Computed values

Formula	Space group	Functional	Result
orthorhombic CoAsTe	#31	r2SCAN	cell volume V (Z = 2) 110.6 Å³
orthorhombic BiSnCuAu	#25	PET-OMat-S (machine-learned potential)	unit-cell volume 183.6 Å³; number of atoms in the cell 8; volume per atom 22.95 Å³